Formula	Space group	Case	Functional	Result	observed
SrAu2Si2	I4/mmm	-	r²SCAN	phonon contribution to the entropy (T = 50 K) 34.5 J/(mol K); phonon contribution to the entropy (T = 100 K) 81.5 J/(mol K); phonon contribution to the entropy (T = 200 K) 149.5 J/(mol K); phonon contribution to the entropy (T = 298 K) 195.0 J/(mol K); phonon contribution to the entropy (T = 600 K) 279.5 J/(mol K); phonon contribution to the entropy (T = 1000 K) 342.5 J/(mol K)	-
orpiment (As2S3)	P21/c, No. 14	-	r²SCAN+rVV10	phonon contribution to the entropy (T = 50 K) 20.5 J/(mol K); phonon contribution to the entropy (T = 100 K) 54.5 J/(mol K); phonon contribution to the entropy (T = 200 K) 113.5 J/(mol K); phonon contribution to the entropy (T = 298 K) 156.0 J/(mol K); phonon contribution to the entropy (T = 600 K) 238.5 J/(mol K); phonon contribution to the entropy (T = 1000 K) 301.0 J/(mol K)	standard entropy 163.6 J/(mol K) (orpiment, 298 K)
3C-SiC	F-43m	-	PET-OMAD-S (machine-learned potential)	mean linear thermal expansivity at 300 K 2.398 10⁻⁶/K; overall Grueneisen parameter (T = 300 K) 0.696; heat capacity at 300 K under constant pressure 27.46 J/(mol K); 298.15 K entropy 17.318 J/(mol K)	linear thermal expansion coefficient 4.7 10⁻⁶/K (β, whisker), heat capacity 26.9 J/(mol K) (cubic, 298 K), standard entropy 16.61 J/(mol K) (β, cubic, 298 K); SiC (phase not stated): Grüneisen parameter 0.76 (high-temperature value, thermal expansion)
YMg2SnN	P4/mmm, No. 123	-	r²SCAN	energy above the hull (EAH) 46 meV/atom; energy of cohesion 4.01 eV per atom; electronic density of states at the Fermi level N(EF) 0.04 per eV per atom; bare linear specific-heat coefficient γb 0.50 mJ/(mol K²); ρ 4.85 g/cm^3; DFT+SOC formation energy -0.896 eV per atom	-
Ti2Co3Al	P4/mmm, No. 123	biaxially strained by -0.75% in the (001) plane	PBEsol+DMFT	Sommerfeld coefficient γ 28.284 mJ/(mol K²)	-
Pd6AuAl2	C2/m, No. 12	-	r²SCAN	energy above the hull (EAH) 59 meV/atom; energy of cohesion 4.45 eV per atom; electronic density of states at the Fermi level N(EF) 0.33 per eV per atom; bare linear specific-heat coefficient γb 7.02 mJ/(mol K²); ρ 11.01 g/cm^3; DFT+SOC formation energy -0.535 eV per atom	-
LaNi2Ga3	Cmcm, No. 63	-	r²SCAN	energy above the hull (EAH) 0.0 meV/atom; energy of cohesion 4.24 eV per atom; electronic density of states at the Fermi level N(EF) 0.46 per eV per atom; bare linear specific-heat coefficient γb 6.48 mJ/(mol K²); ρ 7.74 g/cm^3	-
LaMn2AsN2	P21/m	-	r²SCAN	energy above the hull (EAH) 282 meV/atom; energy of cohesion 4.53 eV per atom; electronic density of states at the Fermi level N(EF) 0.19 per eV per atom; bare linear specific-heat coefficient γb 2.64 mJ/(mol K²); ρ 6.23 g/cm^3	-
BaMgMoO5	P-1, No. 2	-	PET-MAD, harmonic, on a structure that the potential relaxed and DFT didn't	edge ratio ν_high/ν_low of the lowest-lying vibrational band gap predicted by an ML potential (1 for a gapless spectrum) 1.11; EZP (ML potential) 64.4 meV/atom; vibrational entropy at 298 K by a learned potential 186.4 J/(mol K)	-
SrLaIr4Ge4	P4/mmm, No. 123	-	r²SCAN	energy above the hull (EAH) 14 meV/atom; energy of cohesion 5.75 eV per atom; electronic density of states at the Fermi level N(EF) 0.38 per eV per atom; bare linear specific-heat coefficient γb 9.1 mJ/(mol K²); ρ 11.34 g/cm^3; DFT+SOC formation energy -0.762 eV per atom	-
stannite-type Ag2ZnSnS4	-	-	r²SCAN	Cv (T = 50 K) 71.2 J/(mol K); Cv (T = 100 K) 120.8 J/(mol K); Cv (T = 200 K) 168.8 J/(mol K); Cv (T = 298 K) 184.0 J/(mol K); Cv (T = 600 K) 195.2 J/(mol K); Cv (T = 1000 K) 198.4 J/(mol K)	-
Mg2SSe	I-42d	-	PBEsol	min. optical phonon freq. at Γ (imag. as negative) 86.10 cm⁻¹; mean linear thermal expansivity at 300 K 4.211 10⁻⁶/K; overall Grueneisen parameter (T = 300 K) 0.436; heat capacity at 300 K under constant pressure 90.04 J/(mol K); 298.15 K entropy 118.60 J/(mol K)	-
Fe4CoSiB2	I4/mcm, No. 140	-	r²SCAN	energy above the hull (EAH) 82 meV/atom; energy of cohesion 5.28 eV per atom; electronic density of states at the Fermi level N(EF) 0.73 per eV per atom; bare linear specific-heat coefficient γb 13.76 mJ/(mol K²); ρ 7.11 g/cm^3	-
BaSc2S4	Cmcm, No. 63	-	r²SCAN	Cv (T = 50 K) 37.1 J/(mol K); Cv (T = 100 K) 95.2 J/(mol K); Cv (T = 200 K) 145.6 J/(mol K); Cv (T = 298 K) 160.3 J/(mol K); Cv (T = 600 K) 170.8 J/(mol K); Cv (T = 1000 K) 172.9 J/(mol K)	-
BaSeO3	P21/m	-	PBEsol	min. optical phonon freq. at Γ (imag. as negative) 67.88 cm⁻¹; mean linear thermal expansivity at 300 K 22.33 10⁻⁶/K; overall Grueneisen parameter (T = 300 K) 1.614; heat capacity at 300 K under constant pressure 104.35 J/(mol K); 298.15 K entropy 138.95 J/(mol K)	standard entropy 145.59 J/(mol K) (298.15 K, derived from Gibbs energy and enthalpy)
MnAu2Zn5	I4/mmm, No. 139	-	r²SCAN	energy above the hull (EAH) 66 meV/atom; energy of cohesion 2.32 eV per atom; electronic density of states at the Fermi level N(EF) 0.30 per eV per atom; bare linear specific-heat coefficient γb 5.60 mJ/(mol K²); ρ 10.79 g/cm^3; DFT+SOC formation energy -0.143 eV per atom	-
NaGaTe2	I4/mcm, No. 140	-	r²SCAN, harmonic, at constant volume	harmonic heat capacity at 298 K by r2SCAN 96.8 J/(mol K)	-
MnPd2Cu	Fm-3m, No. 225	-	r²SCAN	energy above the hull (EAH) 14 meV/atom; energy of cohesion 4.18 eV per atom; electronic density of states at the Fermi level N(EF) 0.20 per eV per atom; bare linear specific-heat coefficient γb 1.88 mJ/(mol K²); ρ 9.79 g/cm^3	-
SnPtS4	Imma, No. 74	-	PBEsol	min. optical phonon freq. at Γ (imag. as negative) 70.28 cm⁻¹; mean linear thermal expansivity at 300 K 5.579 10⁻⁶/K; overall Grueneisen parameter (T = 300 K) 0.444; heat capacity at 300 K under constant pressure 133.92 J/(mol K); 298.15 K entropy 164.10 J/(mol K)	-
Ti2NbCo6Ga3	Immm	-	PBEsol+DMFT	Sommerfeld coefficient γ 78.28 mJ/(mol K²)	-
Sr2NiCuGa2	Ibam, No. 72	-	r²SCAN	energy above the hull (EAH) 53 meV/atom; energy of cohesion 3.30 eV per atom; electronic density of states at the Fermi level N(EF) 0.71 per eV per atom; bare linear specific-heat coefficient γb 10.08 mJ/(mol K²); ρ 5.20 g/cm^3	-
TaVB4	P6/mmm, No. 191	fixed ScVB4 cell	PBEsol+DMFT	Sommerfeld coefficient γ 8.772 mJ/(mol K²)	-
MnPd10	C2/m, No. 12	-	r²SCAN	energy above the hull (EAH) 0.0 meV/atom; energy of cohesion 4.17 eV per atom; electronic density of states at the Fermi level N(EF) 0.98 per eV per atom; bare linear specific-heat coefficient γb 25.4 mJ/(mol K²); ρ 11.32 g/cm^3	-
Ni2CuAgN	P4/mmm, No. 123	-	r²SCAN	energy above the hull (EAH) 43 meV/atom; energy of cohesion 4.14 eV per atom; electronic density of states at the Fermi level N(EF) 0.48 per eV per atom; bare linear specific-heat coefficient γb 5.60 mJ/(mol K²); ρ 9.02 g/cm^3	-